First-principles data

1. SrP2 (space group P21/c), mobile holes (h⁺): HSE06 + spin-orbit coupling highest power factor over relaxation time (300 K) 6.4 ×10¹⁰ W/(m K² s), highest power factor over relaxation time (600 K) 15 ×10¹⁰ W/(m K² s), highest power factor over relaxation time (900 K) 25 ×10¹⁰ W/(m K² s)